Calculated properties

AgBr4KZn (space group P2_1/m) by r2SCAN+rVV10 shifted to the HSE06 gap → photon energy hν at the 1 per micron onset of direct absorption 4.35 eV, calculated absorption onset relative to the band gap 0.35 eV, photon energy hν at the 10 per micron onset of direct absorption 5.20 eV, direct absorption coefficient at 589 nm 0.00 per μm, η_max of an ideal 0.5 μm thick solar cell (direct transitions only) 0.0 %
SrHf15O31 (space group P1) by r2SCAN shifted to the HSE06 gap → photon energy hν at the 1 per micron onset of direct absorption 5.10 eV, calculated absorption onset relative to the band gap 0.29 eV, photon energy hν at the 10 per micron onset of direct absorption 6.40 eV, direct absorption coefficient at 589 nm 0.00 per μm, η_max of an ideal 0.5 μm thick solar cell (direct transitions only) 0.0 %